BEEF-vdW predicts that CuNiSn4 in R-3m has a volume of the conventional unit cell (hexagonal axes, 18 atoms) of 403.3 Å³ and a volume per atom of 22.40 Å³. LDA predicts that tetragonal CuBa$_{2}$O$_{2}$F$_{2}$ in I4/mmm has a unit-cell volume (14 atoms) of 212.7 Å³.